DFT results

compound & space group & case & method & remark & result \\
\hline
monoclinic lithium lutetium ruthenium oxide (LiLu2RuO6) & P2_1/c & - & GGA-PBEsol & - & highest spin magnetic moment among all atomic sites 1.617 μ_B \\
cubic vanadium indium fluoride (VInF3) & Pm-3m & - & TASK & - & highest spin magnetic moment among all atomic sites 2.778 μ_B \\
monoclinic chromium nickel telluride (Cr5NiTe8) & P2/m & (001) plane strained biaxially by -1.5% & HSE06 hybrid DFT & doubtful & highest spin magnetic moment among all atomic sites 3.481 μ_B \\
Cs2FeBrF6 & I4/mmm & -1.2% uniaxial strain along [110] & GGA-PBEsol & - & highest spin magnetic moment among all atomic sites 4.046 μ_B; E_strain 0.573 meV per atom; σ_uniaxial (tensile > 0) -0.535 GPa \\
rhombohedral NiGeO3 & R-3 & cell parameters taken from NiTiO3 & r2SCAN meta-GGA & - & highest spin magnetic moment among all atomic sites 1.686 μ_B \\
cubic sodium gold manganese telluride (NaAu3MnTe4) & P-43m & cell parameters taken from NaAu3TiTe4 & r2SCAN+SOC & - & highest spin magnetic moment among all atomic sites 4.029 μ_B; maximum magnitude of the site-projected orbital moment 0.026 μ_B \\
monoclinic europium tin fluoride (EuSnF7) & P2_1 & (100) slab, film 11.8 angstroms in thickness & r2SCAN meta-GGA & - & highest spin magnetic moment among all atomic sites 5.943 μ_B \\
orthorhombic lead iron hafnium oxide (PbFe2HfO6) & Amm2 & - & r2SCAN+rVV10 & not the ground state; doubtful: it relaxed to a cell whose proportions differ from the given one's by over 8% & highest spin magnetic moment among all atomic sites 3.836 μ_B \\
triclinic C10H2CuF12O4 & P-1 & external pressure of 2 GPa & DD-r2SCANH & - & highest spin magnetic moment among all atomic sites 0.804 μ_B \\
tetragonal gadolinium molybdenum oxide (Gd2MoO2) & I4/mmm & - & HSE06 hybrid DFT & - & highest spin magnetic moment among all atomic sites 6.865 μ_B \\
Sr3MgV2O9 & P-3m1 & - & r2SCAN meta-GGA & - & highest spin magnetic moment among all atomic sites 0.000 μ_B \\
scrutinyite-type SnO2 & - & Re substituting for Sn, 1 in every 8 substituted & r2SCAN meta-GGA & doubtful: differences from other cells or methods may come from unequal k-meshes, smearings or other settings & highest spin magnetic moment among all atomic sites 1.743 μ_B \\
HoCsSe2 & R-3m & - & GGA-PBEsol & - & highest spin magnetic moment among all atomic sites 3.788 μ_B \\
M'-fergusonite TaErO4 & - & cell parameters taken from ScTaO4 & HSE06 hybrid DFT & - & highest spin magnetic moment among all atomic sites 2.955 μ_B \\
rhombohedral indium tungsten oxide (In6WO12) & R-3 & N substituting for O (4-fold site), doped with 8.33% nitrogen & PBE0@PBE & doubtful: differences from other cells or methods may come from unequal k-meshes, smearings or other settings & highest spin magnetic moment among all atomic sites 0.276 μ_B \\
triclinic C10H10FeN4O10 & P-1 & - & rev-vdW-DF2+SOC & - & highest spin magnetic moment among all atomic sites 3.597 μ_B; maximum magnitude of the site-projected orbital moment 0.199 μ_B \\